DFT results

Task: estimate the r2SCAN result for the Hf-In compound Hf₅In (P6̄2m, No. 189).
Answer: ρλ product along [001] 18.48 10⁻¹⁶ Ω m²

Q: What does r2SCAN give for the strontium silver germanide SrAg₂Ge₂ (I4/mmm, No. 139) (at the lattice parameters of SrNi₂Ge₂)?
A: The ρλ product along [001] is 12.21 10⁻¹⁶ Ω m².

Task: estimate the r2SCAN result for Zn5Ag (P4/mmm).
Answer: ρλ product along [001] 8.495 10⁻¹⁶ Ω m²

Task: estimate the r2SCAN result for the Ba-Mg-Pt-Al compound BaMgPt₂Al (I4̄m2, No. 119).
Answer: ρλ product along [001] 18.25 10⁻¹⁶ Ω m²

Q: What does r2SCAN give for Mo3W2Ru (P4/mmm) (on the lattice of Ta3W2Ru)?
A: The ρλ product along [001] is 11.92 10⁻¹⁶ Ω m².

Task: estimate the vdW-DF2 result for Ni2AgAl3 (P4/mmm).
Answer: ρλ product along [001] 9.253 10⁻¹⁶ Ω m²

Task: estimate the PBEsol result for the Mg-Zn compound MgZn₅ (P6̄m2, No. 187).
Answer: ρλ product along [001] 10.57 10⁻¹⁶ Ω m²

Task: estimate the r2SCAN result for the yttrium molybdenum boride YMoB₄ (P6/mmm, No. 191).
Answer: ρλ product along [001] 14.79 10⁻¹⁶ Ω m²

Task: estimate the PBEsol result for nickel monoaluminide (P3m1, No. 156).
Answer: ρλ product along [001] 15.32 10⁻¹⁶ Ω m²

Q: What does r2SCAN give for the titanium boride Ti₂B (R3m, No. 160)?
A: The ρλ product along [001] is 42.47 10⁻¹⁶ Ω m².

Task: estimate the r2SCAN result for ZrAgZn2 (P4/mmm).
Answer: ρλ product along [001] 8.234 10⁻¹⁶ Ω m²